First-principles data

[DFT (r2SCAN)] PdTlBi2 (P4/nmm): unit cell volume (Z = 2) = 236.9 Å³
[PET-MAD-S 1.6 (machine-learned potential)] tetragonal TaPtGe (P4/nmm): cell volume = 101.0 Å³, number of atoms in the cell = 6
[PBE+U] monoclinic K₂NaV₃O₉ (Pm): unit-cell volume (Z = 2) = 442.2 Å³, volume per atom = 14.74 Å³
[PET-OMat-S+D3(BJ) (machine-learned potential)] mullite-type Bi₂Al₄O₉: unit cell volume = 358.5 Å³, number of formula units Z = 2
[DFT (PBEsol)] Hf2ZrVN4 (Cmmm): cell volume (Z = 2) = 173.8 Å³
[PET-OMat-S (machine-learned potential)] tetragonal Pb₂SnS₂Se (I4mm): unit-cell volume (Z = 2) = 333.2 Å³, volume per atom = 27.77 Å³
[hybrid DFT (HSE06)] rhombohedral ScInSe₂ (R3̄m): unit-cell volume (hexagonal axes) = 307.5 Å³, number of atoms in the cell = 12
[EAM (force field)] cubic titanium trialuminide: unit-cell volume (4 atoms) = 66.45 Å³
[DFT (PBE)] tetragonal Cs₅GdS₄ (P4̄2₁c): unit-cell volume (20 atoms) = 1015 Å³
[DFT (r2SCAN)] Y5NS4 (I4/mmm): cell volume V = 399.4 Å³, number of formula units Z = 2
[DFT (r2SCAN)] tetragonal HfAl₄GeSb (P4/nmm): unit cell volume = 260.4 Å³, number of atoms in the cell = 14
[PET-OMAD-S (machine-learned potential)] rhombohedral KNa₂Au₃SbAs (R3m): unit cell volume (hexagonal axes, Z = 3) = 589.9 Å³, volume per atom = 24.58 Å³
[DFT (r2SCAN)] orthorhombic TiWB₂ (Pmc2₁): unit cell volume (8 atoms) = 82.00 Å³, volume per atom = 10.25 Å³
[DFT (r2SCAN)] hexagonal Sr₃Cu₈Sn₄ (P6₃mc): unit cell volume (30 atoms) = 588.6 Å³
[PET-OMAD-S (machine-learned potential)] Ta3VS10 (Amm2): cell volume = 762.1 Å³, number of formula units Z = 2, volume per atom = 27.22 Å³
[r²SCAN+rVV10] monoclinic ZrNb₂O₇ (P2/c): cell volume V (Z = 2) = 258.6 Å³, volume per atom = 12.93 Å³
[DFT (r2SCAN)] orthorhombic TaW₂Cr (Imm2): cell volume V = 122.5 Å³, number of formula units Z = 2, volume per atom = 15.31 Å³
[DFT (r2SCAN)] monoclinic HgPbSn₂Te₄ (P2/m): conventional cell volume = 255.3 Å³, number of formula units Z = 1
[DFT (PBE)] cubic Sr₃WP₄ (I4̄3m): volume of the conventional unit cell = 419.2 Å³, number of formula units Z = 2, volume per atom = 26.20 Å³
[MACE-MPA-0 (machine-learned potential)] hexagonal rhodium monoboride: conventional cell volume (Z = 2) = 40.99 Å³, volume per atom = 10.25 Å³
[DFT (r2SCAN)] rhombohedral MgSn₂Zn₄O₇ (R3m): unit cell volume (hexagonal axes) = 559.1 Å³, number of formula units Z = 3, volume per atom = 13.31 Å³
[MACE-MPA-0 (machine-learned potential)] orthorhombic BaZn₂BiP (F222) (remark: doubtful): volume of the conventional unit cell = 493.0 Å³, number of atoms in the cell = 20
[WC] SrSe2 (Pnnm): cell volume = 195.3 Å³, number of atoms in the cell = 6
[PET-OMat-S (machine-learned potential)] SrPtGe3 (I4mm): unit cell volume (Z = 2) = 211.5 Å³, volume per atom = 21.15 Å³